Simulation summary

| Crystal | Space group | Case | Method | Remark | Result |
|---|---|---|---|---|---|
| trigonal Ca<sub>3</sub>Nb<sub>2</sub>O<sub>9</sub>Sr | No. 164 | - | HSE06 | doubtful | harmonic mean of the directional hole effective masses 1.797 mₑ |
| rhombohedral B<sub>2</sub>CaHfO<sub>6</sub> | No. 167 | - | r2SCAN | - | harmonic mean of the directional hole effective masses 2.118 mₑ |
| monoclinic BeSSeTeZn<sub>2</sub> | No. 5 | - | WC | - | harmonic mean of the directional hole effective masses 0.289 mₑ |
| rhombohedral BCd<sub>2</sub>Cl<sub>2</sub>CsO<sub>3</sub> | No. 155 | - | r2SCAN | - | harmonic mean of the directional hole effective masses 2.166 mₑ; max. Γ phonon freq. (computed cell) 1236 cm⁻¹ |
| MgGa2O4 | Cmce | - | HSE06 | doubtful | harmonic mean of the directional hole effective masses 1.740 mₑ |
| monoclinic Cd<sub>2</sub>N<sub>3</sub>Ta | No. 12 | +1.6% strain applied along the [100] axis | PBEsol | doubtful | harmonic mean of the directional hole effective masses 0.599 mₑ |
| tetragonal scheelite lutetium orthoniobate | - | under biaxial strain of +2.4% in the (001) plane | PBEsol | doubtful | harmonic mean of the directional hole effective masses 2.025 mₑ |
| Li2Ta2SeS3 | P3m1 | - | MN15-L | - | harmonic mean of the directional hole effective masses 0.587 mₑ |